Simulation summary

According to PET-MAD-S 1.6 (machine-learned potential), trigonal Ag₂Pt in P-3m1, #164 has a unit-cell volume (Z = 1) of 49.49 Å³.

According to DFT-r2SCAN, orthorhombic AlNi₂ in Cmc2₁, #36 has a volume of the conventional unit cell of 139.6 Å³, a number of formula units Z of 4 and a volume per atom of 11.63 Å³.

According to PET-MAD-S 1.6 (machine-learned potential), orthorhombic HfN₂W in Ama2, #40 has a unit-cell volume of 347.4 Å³, a number of formula units Z of 8 and a volume per atom of 10.86 Å³.

At the DFT-PBE level, Ti5B4N3 in P-3m1 shows a unit cell volume of 109.0 Å³ and a number of formula units Z of 1.

At the DFT-PBEsol level, Hf4ZnAlC2 in P-6m2 shows a unit cell volume (Z = 1) of 128.9 Å³ and a volume per atom of 16.11 Å³.

According to r2SCAN+rVV10, monoclinic Al₂GaN₃ in Cm, #8 has a cell volume V of 256.6 Å³ and a number of formula units Z of 4.

At the DFT-HSE06 level, tetragonal Sb₂ScSi₂Zr in P4mm, #99 shows a unit cell volume of 121.8 Å³ and a number of atoms in the cell of 6.

According to DFT-r2SCAN, Na3Al3W2O12 in Ia-3d has a unit cell volume (Z = 8) of 1830 Å³ and a volume per atom of 11.44 Å³.

According to DFT-HSE06, monoclinic Ga₈O₁₉Ra₈ in C2/m, #12 has a conventional cell volume (Z = 2) of 1166 Å³.

At the DFT-PBEsol level, orthorhombic Ca₃Cu₂ in Immm, #71 shows a unit cell volume (10 atoms) of 259.9 Å³ and a volume per atom of 25.99 Å³.

At the DFT-r2SCAN level, palmierite-type Mo₂O₈PbRb₂ shows a volume of the conventional unit cell (hexagonal axes, Z = 3) of 689.5 Å³.

At the r2SCAN+SOC level, Ta3Ru4Cu in Pmmm shows a unit cell volume (8 atoms) of 120.1 Å³.

According to DFT-r2SCAN, trigonal Bi₂Sc₃Se in P-3m1, #164 has a unit cell volume of 148.4 Å³ and a number of formula units Z of 1.

According to DFT-r2SCAN, rhombohedral CSi₅Sn₄ in R3m, #160 has a unit cell volume (hexagonal axes) of 704.7 Å³ and a number of formula units Z of 3.

At the BEEF-vdW level, HoAu3 in Pmmn shows a cell volume of 164.8 Å³ and a number of formula units Z of 2.

At the DFT-r2SCAN level, Pt2AgCu3 in P4/mmm shows a unit cell volume (6 atoms) of 82.39 Å³.

According to DFT-r2SCAN, orthorhombic B₂TaV₂ in Pmc2₁, #26 has a unit cell volume (Z = 2) of 107.6 Å³ and a volume per atom of 10.76 Å³.

According to DFT-PBEsol, tetragonal ErIrSi₃ in I4mm, #107 has a unit-cell volume (10 atoms) of 167.2 Å³.

At the DFT-r2SCAN level, PbSn3Mo4O16 in Pm shows a volume of the unit cell of 422.6 Å³, a number of formula units Z of 1 and a volume per atom of 17.61 Å³.

At the r2SCAN+rVV10 level, hexagonal As₃Ti₃V₂ in P6₃/mcm, #193 shows a unit cell volume (Z = 2) of 237.0 Å³ and a volume per atom of 14.81 Å³.

According to vdW-DF-C09, monoclinic As₃B₇InP₅ in Cm, #8 has a volume of the unit cell of 453.4 Å³ and a number of atoms in the cell of 32.

According to DFT-r2SCAN, hexagonal AlBa₅Ga₅ in P-6m2, #187 has a unit-cell volume (Z = 1) of 348.2 Å³.

At the optB88-vdW level, tetragonal Pt₅V₃ in P4/mmm, #123 shows a unit cell volume (Z = 1) of 117.3 Å³.

According to HSEsol, tetragonal GeRhSi₂Sr in I4mm, #107 has a unit cell volume of 181.1 Å³ and a number of atoms in the cell of 10.

According to DFT-PBEsol, tetragonal InSc₃Zn₂ in P4/mmm, #123 has a volume of the unit cell (Z = 1) of 115.2 Å³ and a volume per atom of 19.20 Å³.

According to DFT-PBEsol, RbLiSnF6 in P312 has a cell volume V of 152.7 Å³ and a number of formula units Z of 1.

According to DFT-r2SCAN, rhombohedral gallium(II) sulfide (GaS) in R-3m, #166 has a unit cell volume (hexagonal axes, Z = 6) of 270.7 Å³.

According to DFT-PBE, hexagonal P₂Y in P6/mmm, #191 has a unit cell volume of 56.18 Å³ and a number of formula units Z of 1.

According to Stillinger-Weber (force field), rhombohedral HgSTeZn in R3m, #160 has a cell volume (hexagonal axes) of 312.1 Å³ and a number of formula units Z of 3.

According to DFT-HSE06, orthorhombic AlGa₂PSb₂ in Imm2, #44 has a volume of the conventional unit cell of 309.9 Å³ and a number of atoms in the cell of 12.

According to DFT-r2SCAN, cubic FeOsSi₂ in Fm-3m, #225 has a unit cell volume of 185.8 Å³ and a number of atoms in the cell of 16.

According to DFT-PBEsol, Ti8C3N2 in C2/m has a unit cell volume (Z = 2) of 306.0 Å³.